Simulation summary

When LaHgGa2Al4 in P4/mmm is calculated with MACE-MPA-0 (machine-learned potential) (remark: doubtful: it relaxed to a cell whose proportions differ from the given one's by over 8%), the shear modulus (Hill average) is 26.13 GPa, the Young's modulus (Hill average) is 69.93 GPa, the elastic constant C11 is 104.4 GPa, the elastic constant C12 is 39.96 GPa, the elastic constant C13 is 66.51 GPa and the elastic constant C33 is 97.71 GPa. When rock-salt ScS in Fm-3m is calculated with PET-OMat-S (machine-learned potential), the shear modulus (Hill average) is 39.81 GPa, the Young's modulus (Hill average) is 105.1 GPa, the elastic constant C11 is 219.5 GPa, the elastic constant C12 is 36.29 GPa, the elastic constant C44 is 21.01 GPa and the Poisson's ratio (Hill average) is 0.320. When Na2ScAsS4 in P2/m is calculated with MACE-MPA-0 (machine-learned potential), the shear modulus (Hill average) is 30.01 GPa, the Young's modulus (Hill average) is 74.26 GPa, the Poisson's ratio (Hill average) is 0.237, the longitudinal speed of sound in a polycrystal is 5.420 km/s, the transverse speed of sound in a polycrystal is 3.181 km/s and the elastic Debye temperature is 383.1 K. We ran EAM (force field) on Pt10CuNi in Imm2 and found that its shear modulus (Hill average) is 62.31 GPa, its Young's modulus (Hill average) is 172.6 GPa, its highest zone-centre vibration of the computed cell is 191.7 cm⁻¹, its energy of mixing from Pt5Ni and Pt5Cu in the P-62m structure is -0.284 meV/atom, its Poisson's ratio (Hill average) is 0.385 and its longitudinal speed of sound in a polycrystal is 4.091 km/s.